DFT results

When pyrite-type ruthenium dioxide is calculated with r²SCAN, the conventional cell volume (Z = 4) is 113.9 Å³. When ordered Cd0.2Zn0.8Se (#160) is calculated with vdW-DF2, the cell volume V (hexagonal axes, 30 atoms) is 816.5 Å³.